Computed values

r2SCAN+rVV10 gives C$_{12}$H$_{12}$Ho$_{2}$N$_{2}$O$_{16}$ (P-1, triclinic) an EFG V$_{zz}$ (N) of -7.92 ×10²¹ V/m², a N quadrupolar asymmetry parameter η$_{Q}$ of 0.08, an absolute value of the nuclear quadrupole coupling constant of nitrogen of 3.92 MHz and a highest-frequency N NQR line of 3.01 MHz.
r2SCAN gives Ta$_{2}$C (ditantalum carbide) (Pbcn, orthorhombic) an EFG V$_{zz}$ (Ta) of -20.9 ×10²¹ V/m², a Ta quadrupolar asymmetry parameter η$_{Q}$ of 0.57, an absolute value of the nuclear quadrupole coupling constant of tantalum of 1600 MHz, a highest-frequency Ta NQR line of 331 MHz, an EFG V$_{zz}$ (C) of -0.37 ×10²¹ V/m² and a C quadrupolar asymmetry parameter η$_{Q}$ of 0.17.